First-principles data

- Rb2YSbTe4 in P2/m: DFT-PBEsol Debye temperature ΘD from the average sound velocity 180.8 K
- trigonal Se: r²SCAN+rVV10 electron effective mass m* 0.24 m_e
- Ca(N2H4)2(BH4)2 in C2/m: r²SCAN+rVV10 (remark: without LO-TO splitting) highest optical phonon frequency at Γ 3477 cm^-1
- tetragonal BaSr2SbN in P4/mmm, no. 123: r²SCAN+rVV10 elastic stiffness constant C11 102 GPa, elastic stiffness constant C12 28.7 GPa, elastic stiffness constant C13 17.4 GPa, elastic stiffness constant C33 102 GPa, elastic stiffness constant C44 30.5 GPa, elastic stiffness constant C66 46.4 GPa
- rhombohedral BaIr2Zn in R3m, no. 160: DFT-r2SCAN logarithmic volume derivative of the magnetic moment 1.68, bulk modulus of elasticity 81.6 GPa
- trigonal Ba3NpHf2O9 in P-3m1, no. 164: DFT-r2SCAN formation energy from the elements -3.56 eV per atom
- Cs2Ba4NiZn4Si29 in I-4, (001) surface, no spin: DFT-r2SCAN surface energy γ 0.92 J/m^2
- rhombohedral Sc3Mn7B2 in R-3m, no. 166: DFT-r2SCAN mean Bader charge on scandium atoms 1.46 e, mean Bader charge on manganese atoms -0.30 e, mean Bader charge on boron atoms -1.13 e
- Cu2ZnO4 in R3m, at 600 K: DFT-r2SCAN phononic part of the thermal conductivity 7.7 W/mK, isotopically pure lattice thermal conductivity 7.8 W/mK, phonon thermal conductivity κph in grains of size 100 nm 5.1 W/mK, lattice thermal diffusivity 2.0 mm²/s, isochoric volumetric heat capacity 3.84 MJ/(m³ K), specific-heat-weighted anharmonic phonon linewidth in percent of frequency 3.1
- monoclinic P in Pm, no. 6: r²SCAN+rVV10 average Bader volume per P atom 22.9 Å³
- orthorhombic La2PdSe3 in Pnma, no. 62: r²SCAN+rVV10 occupied Se 4p band center relative to the valence band maximum -3.34 eV
- monoclinic Sm5V2O12 in C2/m, no. 12: DFT-HSE06 (remark: 4f moments left out) max abs(m) in V atomic spheres 0.43 Bohr magnetons
- MgZnTe2 in Pmn21: DFT-r2SCAN index of refraction for a-polarized light 2.515, refractive index nb (E ∥ b) 2.481, refractive index for light polarized along the c axis 2.492
- monoclinic Mn2Hf3S8 in C2/m, no. 12: DFT-r2SCAN hole eff. mass (b direction) 0.74 m_e, hole effective mass at 6° from the normal to the ab plane 5.8 m_e, hole effective mass at 6° from the a axis 9.1 m_e
- monoclinic ordered Ga0.4Al0.6N in C2/m, no. 12: SevenNet-l3i5 (machine-learned potential) Hill-averaged shear modulus GH 134.0 GPa, polycrystalline Young's modulus (Hill) 339.1 GPa, Hill-averaged Poisson ratio 0.265, longitudinal sound velocity vl (polycrystalline) 8.814 km/s, isotropic aggregate VS 4.982 km/s, Debye temperature ΘD from the average sound velocity 795.1 K
- triclinic Li9Fe3O2F14 in P-1, no. 2: r²SCAN+U energy above the ground-state hull 52 meV atom⁻¹, density ρ 3.09 g/cm³
- tetragonal Zr4CN in I-4m2, no. 119: DFT-r2SCAN phonon resistivity ρph perpendicular to c at T = 300 K 30.51 uOhm cm, phonon contribution to the c-axis resistivity at 300 K 30.47 uOhm cm, dimensionless electron–phonon coupling λel-ph 0.357, conduction-electron mean free path at 300 K 5.954 nm
- monoclinic Mg2Rh2Zn3 in C2/m, no. 12: DFT-r2SCAN worst-axis ρ0λ 22.3 ×10⁻¹⁶ Ω m²
- rhombohedral Rb2Na(CO3)2 in R-3m, no. 166: DFT-r2SCAN magnetic Curie temperature 30 K
- LiZn(CO3)(OH) in Pmn21, interstitial Li, in the growth that favours it most: r²SCAN with HSE06 band edges (remark: further charges may be stable) formation energy in the +1 charge state with the Fermi level at the valence band maximum -1.51 eV
- orthorhombic Hf2ZnAl5 in Pbam, no. 55: DFT-r2SCAN intensity reflection coefficient at 450 nm 54 %, intensity reflection coefficient at 550 nm 50 %, intensity reflection coefficient at 633 nm 44 %, intensity reflection coefficient at 650 nm 43 %
- rhombohedral Rb2Na2BaBi2 in R-3m, no. 166: r²SCAN+rVV10 average Bader volume per Rb atom 34.0 Å³, average Bader volume per Na atom 11.9 Å³, average Bader volume per Ba atom 32.6 Å³, average Bader volume per Bi atom 71.7 Å³
- orthorhombic CrV2O3F3 in Pmn2_1, no. 31: r²SCAN+U largest local moment 2.44 Bohr magnetons, net magnetization 0.84 T, lowest energy among non-FM spin configurations, referenced to FM 30 meV per magnetic atom
- monoclinic Rb2PbCeSe4 in P2/m, no. 10: r²SCAN+rVV10 energy above the ground-state hull 6 meV atom⁻¹, cohesive energy per atom 3.96 eV per atom, density ρ 5.36 g/cm³, energy of formation including the spin-orbit interaction -1.443 eV per atom